{"compound": "CuZnTeI", "space_group": "P3m1", "method": "HSE06", "unit-cell volume (Z = 1) [Å³]": 115.6, "volume per atom [Å³]": 28.91}
{"compound": "WNi2Al", "space_group": "Fm-3m, #225", "method": "EAM (force field)", "unit-cell volume (16 atoms) [Å³]": 219.4, "volume per atom [Å³]": 13.71}